Computed values

formula; symmetry; system; functional; calculated band gap [eV]
Ge0.381Ti0.619O2; P42/mnm; random alloy; HSE06 hybrid DFT; 3.3
WVTi2N2; P4mm, No. 99; -; HSE06 hybrid DFT; 0.0
Cu2ZnSiS2Se2; Fmm2; -3% biaxial strain in the (001) plane; LDA (VWN); 0.8
Cr2NbV3P6O24; P1, No. 1; -; HSE06 hybrid DFT; 2.2